Calculated properties

At the r²SCAN level, Ag3Zr2F14 (space group P-1) shows a [1−10]-direction electron mass of 1.9 m₀ and a [110]-direction electron mass of 18 m₀.
At the r²SCAN level, Ag6IrF12 (space group R-3) (remark: without LO-TO splitting) shows a maximum zone-center phonon frequency (no LO-TO splitting) of 540 cm-1.
At the r2SCAN+rVV10 level, monolayer arsenene on Co(10-10) (remark: the sheet didn't stay whole) shows an energy per unit area to separate the interface into unrelaxed slabs of 1.918 J m⁻², a height of the monolayer above the substrate surface of 1.913 Å, a work function Φ of the contact of 4.800 eV and a VL shift on addition of the two-dimensional layer of -0.399 eV.
According to evGW0@r2SCAN, Sb4S3Se2Te (space group P3m1) has a calculated direct gap E_g,dir of 0.781 eV.
According to r²SCAN, calcium carbodiimide (space group Pnma) has a calculated a_V (lowest direct gap) of 0.58 eV and a modulus of hydrostatic compression of 65.1 GPa.
According to r2SCAN+rVV10, LiSbBr6 (space group C2/m) has a cell volume per atom of 35.8 Å^3/atom.
According to r²SCAN, Cd2Mg3S3Se2 (space group Imm2) has a wavenumber of the lowest-lying optical phonon at the Brillouin zone centre (negative if imaginary) of 40.02 cm-1.
At the r2SCAN+U level, diuranium trioxide (space group P-3m1) shows a total magnetic moment per atom of 0.00 μ_B/atom.
According to r2SCAN+rVV10, HfCuBi (space group I4/mmm) has a calculated band gap energy E_g of the free-standing monolayer of 0.00 eV.
According to r²SCAN, BaCaSn (space group P63mc) has an ab-plane effective electron mass of 0.22 m₀ and an electron effective mass along [001] of 0.43 m₀.
According to HSE06 + SOC, valence-band holes in Ag2BeSiSe4 (space group I-4) has a maximum power factor divided by relaxation time at 300 K of 27 ×10¹⁰ W/(m K² s), a maximum power factor divided by relaxation time at 600 K of 50 ×10¹⁰ W/(m K² s) and a maximum power factor divided by relaxation time at 900 K of 60 ×10¹⁰ W/(m K² s).
At the r2SCAN+rVV10 level, CsK2Au3As2 (space group R-3m) shows a formation energy of -0.58 eV/atom.